{"compound": "MnPt8", "space_group": "Immm, no. 71", "method": "DFT (r2SCAN)", "remark": "metallic, and in good metals electrons carry most of the heat", "Pugh ratio (K/G)": 3.20, "longitudinal wave speed c_L [km s⁻¹]": 4.26, "transverse sound velocity [km s⁻¹]": 2.00, "v_m [km s⁻¹]": 2.25, "Debye temperature (Θ_D) [K]": 271, "lower limit of lattice thermal conductivity [W/m-K]": 0.75}
{"compound": "Nb2CrB2", "space_group": "P4/mbm", "method": "DFT (PBEsol)", "shear modulus [GPa]": 203, "Young's modulus E [GPa]": 490}
{"compound": "Ba6MnNb4O18", "space_group": "R-3m, no. 166", "method": "DFT (r2SCAN)", "D_calc [g/cm^3]": 6.33, "energy relative to the most stable decomposition products [meV atom⁻¹]": 23, "E_coh [eV/atom]": 6.27}
{"compound": "GaN", "system": "Bi dopant on a Ga site (BiGa)", "method": "hybrid DFT (HSE06)", "remark": "further charges may be stable", "(2+/+) charge transition level above the VBM [eV]": 1.37, "(2+/+) charge transition level below the CBM [eV]": 1.82, "(+/0) charge transition level above the VBM [eV]": 2.03, "(+/0) charge transition level below the CBM [eV]": 1.17}
{"compound": "InLuZn", "space_group": "P-62m, no. 189", "method": "HISS", "V/N [Å³/atom]": 21.4}
{"compound": "Ho3WB7", "space_group": "Cmcm, no. 63", "method": "DFT (r2SCAN)", "bulk modulus B_0 [GPa]": 185}
{"compound": "MnZrF6", "space_group": "C2/m, no. 12", "method": "r²SCAN+U+rVV10", "m*_h (∥ [10−1]) [m0]": 0.91, "m*_h (∥ [101]) [m0]": 3.8}
{"compound": "Pb4SnS4Se", "space_group": "R-3m, no. 166", "system": "under biaxial strain of +2% in the (0001) plane, other dimensions fixed", "method": "DFT (r2SCAN)", "E(ε) − E(0) [meV atom⁻¹]": 8.087, "direction-averaged in-plane stress σ_ip (positive for tension) [GPa]": 2.323}